DFT results

According to r2SCAN+rVV10, Mo4Te5Se3 (Cm) has a bulk modulus B_0 of 40 GPa. According to GGA-PBEsol, TiVSnC (P63mc) has a bulk modulus B_0 of 151 GPa.